Calculated properties

Compound & Space group & Functional & Result \\
\hline
Mg$_{2}$Rh$_{4}$InGe & P4/mmm & DFT (r2SCAN) & highest ν$_{NQR}$(Ge) 0.045 MHz \\
Rb2NaAlH6 & Fm-3m & DFT (r2SCAN) & highest ν$_{NQR}$(H) 0.030 MHz \\
KLiBe$_{2}$As$_{2}$ & P$\bar{3}$m1 & DFT (r2SCAN) & highest ν$_{NQR}$(As) 14.9 MHz \\
RbLiNbCl6 & P-31c & r2SCAN+rVV10 & highest ν$_{NQR}$(Cl) 8.16 MHz \\
CeMn3Cr4O12 & Im-3 & r2SCAN+U & highest ν$_{NQR}$(O) 1.09 MHz \\
BaAg$_{4}$Cu$_{3}$F$_{12}$ & Im$\bar{3}$ & r2SCAN+U & highest ν$_{NQR}$(Cu) 34.2 MHz; principal EFG component V$_{zz}$ at the F site 7.72 ×10²¹ V/m²; asymmetry parameter η of the F EFG tensor 0.80 \\